{"formula": "IrPtSr₂O₅", "sg": "#123", "xc": "r2SCAN meta-GGA", "remark": "the magnetic order is undecided", "total magnetic moment [μB per formula unit]": 0.00}
{"formula": "Fe4Co3B2", "sg": "P4/mmm", "xc": "r2SCAN meta-GGA", "total magnetic moment [μB per formula unit]": 15.04}
{"formula": "Ta₆CN₂", "sg": "#162", "xc": "r²SCAN+rVV10", "total magnetic moment [μB per formula unit]": 0.00}
{"formula": "GaGe₄As", "sg": "#156", "xc": "r2SCAN meta-GGA", "total magnetic moment [μB per formula unit]": 0.00}
{"formula": "GaRhYSb₃", "sg": "#64", "xc": "r²SCAN+rVV10", "total magnetic moment [μB per formula unit]": 0.00}
{"formula": "VNbI₆", "sg": "#162", "xc": "rev-vdW-DF2", "remark": "other calculations of this phase find no net moment", "total magnetic moment [μB per formula unit]": 2.2}
{"formula": "Cs3MgCo2F9", "sg": "P63/mmc", "xc": "PBE+U", "remark": "another spin order may be lower", "total magnetic moment [μB per formula unit]": 6.0}
{"formula": "Pd₂RuFe", "sg": "#139", "xc": "r2SCAN meta-GGA", "total magnetic moment [μB per formula unit]": 5.93}
{"formula": "Re2Ni3Ir4", "sg": "P4/mmm", "xc": "r2SCAN meta-GGA", "total magnetic moment [μB per formula unit]": 0.96}
{"formula": "MnNH₃Te", "sg": "#11", "xc": "r²SCAN+rVV10", "total magnetic moment [μB per formula unit]": 0.00}
{"formula": "Ta₂YO₅N", "sg": "#4", "xc": "r2SCAN meta-GGA", "total magnetic moment [μB per formula unit]": 0.00}
{"formula": "NiSi2", "sg": "Fm-3m", "xc": "DFT (PBE)", "total magnetic moment [μB per formula unit]": 0.00}
{"formula": "Ta6W5Sn2", "sg": "P4/mmm", "xc": "r2SCAN meta-GGA", "total magnetic moment [μB per formula unit]": 0.00}
{"formula": "CrMnLiSe₂", "sg": "#115", "xc": "r2SCAN meta-GGA", "total magnetic moment [μB per formula unit]": 0.00}
{"formula": "CsRuPt3P2", "sg": "P4/nmm", "xc": "DFT (PBEsol)", "total magnetic moment [μB per formula unit]": 0.00}
{"formula": "dolomite-type CaSnB₂O₆", "xc": "r2SCAN meta-GGA", "total magnetic moment [μB per formula unit]": 0.00}
{"formula": "BiMg2VO6", "sg": "Cmcm", "xc": "HSE06 hybrid DFT", "total magnetic moment [μB per formula unit]": 0.00}
{"formula": "Fe₁₇Th₂", "sg": "#166", "xc": "DFT-LDA", "total magnetic moment [μB per formula unit]": 21.83}
{"formula": "NbNi₂Li₅O₈", "sg": "#13", "xc": "r2SCAN meta-GGA", "total magnetic moment [μB per formula unit]": 0.00}
{"formula": "Mg₂SrAs₂", "sg": "#164", "xc": "DFT (PBE)", "total magnetic moment [μB per formula unit]": 0.00}
{"formula": "SrPt6As2", "sg": "Pa-3", "xc": "DFT (PBEsol)", "total magnetic moment [μB per formula unit]": 0.00}
{"formula": "NiBSb2", "sg": "P-4m2", "xc": "r²SCAN+rVV10", "remark": "the magnetic order is undecided", "total magnetic moment [μB per formula unit]": 0.05}
{"formula": "Al₃InO₆", "sg": "#146", "xc": "r²SCANh", "total magnetic moment [μB per formula unit]": 0.00}
{"formula": "Re₂S₃Te", "sg": "#156", "xc": "DFT (PBE)", "total magnetic moment [μB per formula unit]": 0.45}
{"formula": "SnRh₂ZnO₆", "sg": "#12", "xc": "r²SCAN+rVV10", "total magnetic moment [μB per formula unit]": 0.00}
{"formula": "GaCdMn₂", "sg": "#123", "xc": "DFT (PBEsol)", "remark": "another spin order may be lower", "total magnetic moment [μB per formula unit]": 5.62}
{"formula": "Sc4CI5", "sg": "C2/m", "xc": "r²SCAN+rVV10", "total magnetic moment [μB per formula unit]": 0.00}
{"formula": "PtVTe₄", "sg": "#10", "xc": "DFT-LDA", "remark": "other calculations of this phase find no net moment", "total magnetic moment [μB per formula unit]": 1.52}
{"formula": "IrRuCsAs₂", "sg": "#66", "xc": "r2SCAN meta-GGA", "total magnetic moment [μB per formula unit]": 0.00}
{"formula": "InIrGd", "sg": "#189", "xc": "r2SCAN meta-GGA", "total magnetic moment [μB per formula unit]": 0.00}
{"formula": "BaZnGa", "sg": "Pmma", "xc": "r2SCAN meta-GGA", "total magnetic moment [μB per formula unit]": 0.00}
{"formula": "YMg2Pd3", "sg": "Cmmm", "xc": "r2SCAN meta-GGA", "total magnetic moment [μB per formula unit]": 0.00}